Q: What does r2SCAN+U give for monoclinic nickel(II) metaphosphate (NiP2O6) [C2/c] (at 600 K)?
A: The intragrain lattice thermal conductivity along a for a grain size of 100 nm is 2.7 W/m-K, the lattice thermal conductivity κL of an individual 100 nm crystallite along the b axis is 2.4 W/m-K and the lattice thermal conductivity along the c axis within a single 100 nm grain is 5.7 W/m-K.

Task: estimate the r²SCAN result for the (101) surface plane of tetragonal ZrPd2 [I4/mmm] (Pd-terminated, with Zr beneath).
Answer: isotropic part of the surface stress tensor (positive for tension) 1.7 N/m

Q: What does r²SCAN give for tetragonal Y5Rh4Cu [P4/mmm]?
A: The ρ × λ (worst axis) is 21.7 ×10⁻¹⁶ Ω m².

Task: estimate the r2SCAN+rVV10 result for Sn5Te7 [P-3m1].
Answer: imaginary part of the dielectric constant due to interband transitions at 3 eV 23 and imaginary part of the dielectric constant due to interband transitions at 5 eV 4.7

Q: What does r²SCAN give for Sc4NiPdCu2 [R-3m]?
A: The imaginary part of the dielectric constant due to interband transitions at 3 eV is 7.0 and the imaginary part of the dielectric constant due to interband transitions at 5 eV is 9.5.

Task: estimate the r²SCAN result for tetragonal Hf2MnPd [P4/mmm].
Answer: unscreened Drude ħω_p 4.74 eV, smallest eigenvalue of the unscreened plasma frequency tensor 4.46 eV, lowest plasmon excitation energy 13.51 eV, solar absorptance αs (opaque) 45 %, light transmittance τv of a 10 nm layer 23 % and spectral width of the hyperbolic regime 0.00 eV

Q: What does r²SCAN give for a substitutional osmium impurity at the titanium site (OsTi) in a-O66.67Ti33.33 (mean over sites) (remark: the same calculation in HSE06 failed its lab check; a learned potential made the glass)?
A: The (+2/+1) defect level above the top of the valence band is 1.27 eV, the (+1/0) defect level above the top of the valence band is 2.05 eV, the (0/-1) defect level above the top of the valence band is 2.48 eV, the (-1/-2) defect level above the top of the valence band is 2.66 eV and the (0/-2) defect level above the top of the valence band is 2.57 eV.

Q: What does r2SCAN+rVV10 shifted to the HSE06 gap give for monoclinic GaPaCl5 [C2/c]?
A: The refractive index at 16° from [001] at a wavelength of 589 nm is 1.77, the b-axis refractive index at 589 nm is 1.82 and the refractive index at 589 nm in a direction 40° from the a axis is 1.85.

Q: What does r2SCAN+rVV10 shifted to the HSE06 gap give for monoclinic KThCl5 [C2/c]?
A: The long-wavelength index of refraction is 1.68, the ion-clamped dielectric constant is 2.83, the refractive index n (λ = 589 nm) is 1.71, the long-wavelength refractive-index anisotropy is 0.052, the optical birefringence at 589 nm is 0.057 and the Abbe number Vd is 38.

Q: What does r²SCAN give for Sr2MnPt4Sb3 [P-4m2]?
A: The average net Bader charge per Sr atom is 1.44 e, the average net Bader charge per Mn atom is 0.83 e, the average net Bader charge per Pt atom is -1.15 e and the average net Bader charge per Sb atom is 0.30 e.

Q: What does HSE06 give for K2YNpTe4 [P2/m]?
A: The calculated Eg is 1.80 eV.

Task: estimate the HSE06 result for Co(AsF3)2(AsF6)2 [P21/c].
Answer: calculated Eg 5.30 eV

Task: estimate the HSE06 result for triclinic N2S4O2 [P-1].
Answer: calculated smallest valence-to-conduction band separation at the same k-point 3.28 eV and calculated band gap including spin-orbit coupling 2.87 eV

Task: estimate the r²SCAN result for Sr5Si7 [P-62m].
Answer: shear modulus 31.0 GPa, Young's modulus E 78.0 GPa, Poisson ratio (ν) 0.26, ρ_calc 3.45 g/cc, bulk modulus of elasticity 53.3 GPa and elastic anisotropy index Aᵁ 0.26

Task: estimate the r2SCAN+rVV10 result for amorphous Sn29In28Al25Ga18 oxide (remark: a learned potential made the glass).
Answer: average Al Born effective charge Z* 2.86 e, average Ga Born effective charge Z* 2.99 e, average In Born effective charge Z* 3.27 e, average O Born effective charge Z* -2.01 e and average Sn Born effective charge Z* 3.95 e

Task: estimate the r²SCAN result for ScTiPt6 [P4/mmm].
Answer: Ti quadrupolar coupling magnitude 2.30 MHz and maximum titanium nuclear quadrupole resonance (NQR) frequency 0.492 MHz

Task: estimate the r²SCAN result for the (001) surface plane of tetragonal La2MgPt4Si3 [P-4m2] (terminated by half a layer of Pt, with La beneath).
Answer: work function Φ 3.31 eV

Task: estimate the r2SCAN+rVV10 result for rhombohedral Ca2AgSi [R3m].
Answer: average net Bader charge per Ca atom 1.07 e, average net Bader charge per Ag atom -1.01 e and average net Bader charge per Si atom -1.13 e

Q: What does r²SCAN give for orthorhombic Rh2Ge [Pnma]?
A: The shear modulus is 75 GPa and the Young's modulus E is 203 GPa.

Q: What does GGA-PBEsol give for triclinic Mo3WSe12 [P-1]?
A: The ΔEf is -0.21 eV per atom.

Q: What does r²SCAN give for tetragonal NbCrPt6 [P4/mmm]?
A: The NN Nb–Pt separation is 2.77 Å, the closest Pt–Pt contact distance is 2.77 Å and the NN Cr–Pt separation is 2.79 Å.

Q: What does r²SCAN give for tetragonal CsNi(CN)2Br [I4/mmm]?
A: The ΔEf is -0.42 eV per atom.

Q: What does HSE06 give for rhombohedral (NH4)4Rh(NO3)Cl6 [R32]?
A: The calculated smallest valence-to-conduction band separation at the same k-point is 3.47 eV and the calculated band gap including spin-orbit coupling is 3.41 eV.

Q: What does r²SCAN give for monoclinic Sr2In2Al [C2/m]?
A: The Re(ε) at 633 nm is 1.8 and the imaginary part of the dielectric function at 633 nm is 21.

Q: What does r²SCAN give for monoclinic Cs2PmTbO4 [P2/m]?
A: The volume is 19.3 Å3/atom.

Q: What does r²SCAN give for monoclinic FeRuAl2 [P2/m]?
A: The plasma frequency is 2.48 eV, the root-mean-square Fermi velocity is 2.95 ×10⁵ m/s, the ρ0 × λ is 26.4 ×10⁻¹⁶ Ω m², the minimum plasma frequency is 2.14 eV, the ωp,max is 2.74 eV and the ρ × λ (best axis) is 21.4 ×10⁻¹⁶ Ω m².

Task: estimate the r2SCAN with HSE06 band edges result for a substitutional nitrogen impurity at the oxygen site (NO) in monoclinic AgIr(SO4)2 [C2/m] (site 8j at 0.02 0.26 0.29, in the growth that favours it most).
Answer: E_form (EF at midgap) 2.63 eV

Task: estimate the r²SCAN result for Sr2CaMg6 [P6/mmm].
Answer: ΔEf -0.01 eV per atom

Q: What does HSE06 give for tetragonal La2ZnO4 [P42/ncm]?
A: The calculated smallest valence-to-conduction band separation at the same k-point is 3.09 eV.

Q: What does r2SCAN+rVV10 give for Fm-3m Al(111) on P-31m Ta2N(11-2-1)?
A: The work of separation (WoS) is 3.12 J/m2, the shortest distance across the interface is 2.66 Å and the contact potential difference Φ(film) − Φ(substrate) is -0.209 eV.

Task: estimate the r2SCAN+rVV10 result for C16H12CdN10S2 [P-1].
Answer: bulk-to-shear modulus ratio 2.52, longitudinal sound velocity 3.56 km s⁻¹, shear wave velocity 1.81 km s⁻¹, Debye-averaged speed of sound 2.03 km s⁻¹, Debye temperature TD 269 K and theoretical minimum κL 0.79 W/m-K

Q: What does GGA-PBEsol give for tetragonal Cu2GaAlTe4 [I-4] (remark: doubtful)?
A: The mean electronic dielectric constant ε∞ is 12.16, the directionally averaged lattice thermal conductivity κL at room temperature is 12.63 W/m-K, the κL (⊥ c, 300 K) is 12.64 W/m-K, the lattice thermal conductivity in the c direction at room temperature is 12.60 W/m-K, the lattice thermal conductivity (κxx + κyy + κzz)/3 at room temperature with one isotope per element is 12.91 W/m-K and the directionally averaged long-wavelength refractive index is 3.487.